DFT results

According to r2SCAN meta-GGA, rhombohedral Ca₃Si₉B₃₆C in R3m, rhombohedral (for T = 600 K) has a κ_L ∥ a (within one 100 nm grain) of 7.1 W m-1 K-1, a κ_L ∥ b (within one 100 nm grain) of 7.1 W m-1 K-1 and a lattice contribution to the thermal conductivity along c within one grain of size 100 nm of 6.6 W m-1 K-1. At the r²SCAN+rVV10 level, CuI(101̄0) [P6₃mc] on a MoTe₂(0001) [P6₃/mmc] substrate shows a work of separation W_sep of 0.178 J m-2, a minimum distance across the interface d_min of 2.58 Å and an interfacial dipole of 0.294 eV. According to r2SCAN meta-GGA, cubic HfTi₂W in F4̄3m, cubic has a compression modulus of 143 GPa. According to r2SCAN meta-GGA, the (101̄0) surface plane of rhombohedral TiNbMo₄Ru₂ in R3̄m, rhombohedral (5.1 Å thick layer) has a vacuum work function of 3.95 eV. At the r2SCAN meta-GGA level, tetragonal Y₃NbPd₁₂ in P4/mmm, tetragonal shows a C11 of 230 GPa, a C12 of 115 GPa, a C13 of 114 GPa, a C33 of 225 GPa, a C44 of 81.1 GPa and a C66 of 86.2 GPa. According to r2SCAN meta-GGA, orthorhombic Sc₇Mg₂Co₂ in Imm2, orthorhombic has a n(Sc 3d) per atom summed over filled states of 1.9, an occupied Sc 3d band center relative to the Fermi level of -1.25 eV, a n(Co 3d) per atom summed over filled states of 7.9 and an occupied Co 3d band center relative to the Fermi level of -1.96 eV. According to r²SCAN+rVV10, Co₂Si(001) [Pnma] on a KDyS₂(101̄4) [R3̄m] substrate has a minimum distance across the interface d_min of 2.27 Å and an interfacial dipole of 1.53 eV. According to HSE06 + spin-orbit coupling, the interface of In₀.₆₈₇₅Ga₀.₃₁₂₅As₀.₈₇₅Sb₀.₁₂₅ with InAlSb (In content 18.75%), pseudomorphic on GaSb(001) has a conduction band offset ΔE_c (positive if lower in In₀.₆₈₇₅Ga₀.₃₁₂₅As₀.₈₇₅Sb₀.₁₂₅) of 1.335 eV, a valence band offset ΔE_v (positive if lower in In₀.₁₈₇₅Al₀.₈₁₂₅Sb) of -0.152 eV, a theoretical E_g(In₀.₆₈₇₅Ga₀.₃₁₂₅As₀.₈₇₅Sb₀.₁₂₅) of 0.124 eV and a theoretical E_g(In₀.₁₈₇₅Al₀.₈₁₂₅Sb) of 1.307 eV. According to r²SCAN+rVV10, RbMnP in P4/nmm has an unsigned quadrupole coupling constant (QCC) of Mn of 23.9 MHz, a frequency of the uppermost Mn NQR line of 7.16 MHz, an electric field gradient V_zz at P of -0.084 ×10²¹ V/m² and a phosphorus electric field gradient (EFG) asymmetry parameter of 0.00. According to r2SCAN meta-GGA, trigonal TiTa₂CN₂ in P3m1, trigonal has a cell volume per atom of 10.7 Å3/atom. At the r²SCAN + spin-orbit coupling level, monoclinic FePt₃Cu in C2/c, monoclinic shows a μ₀M_spin of 0.67 T. According to r²SCAN+U, rhombohedral Ac₂ZnCoO₆ in R3̄, rhombohedral has a m_e* of 0.75 m_0. According to r²SCAN+D3(BJ), triclinic SnZr₂Se₃S₃ in P1, triclinic has a theoretical band-gap energy of 0.38 eV. According to r²SCAN+rVV10 with HSE06 band edges, P-3m1 MgBe2N2(0001) on Cm InGa3N4(010) [wurtzite (11-20)] has a valence band offset ΔE_v (positive if lower in InGa₃N₄) of 0.11 eV and a conduction band offset ΔE_c (positive if lower in InGa₃N₄) of 3.35 eV. According to r²SCAN shifted to the HSE06 gap, LiSrLuS3 in C2/m has a direct absorption onset at α = 1 μm⁻¹ of 3.30 eV, a theoretical excess of the optical onset over the energy gap of 0.64 eV, a direct absorption onset at α = 10 μm⁻¹ of 4.08 eV, an absorption coefficient at 589 nm from direct transitions of 0.00 per μm and an ideal solar conversion efficiency of a 0.5 micron thick PV cell without phonon-assisted absorption of 2.1 %. At the DFT (PBEsol) level, a (001) slab of PtNi₂ (roughly 11 Å in thickness, outermost Ni sites occupied by Cu) (remark: doubtful) shows a net magnetization of 0.46 μ_B/atom.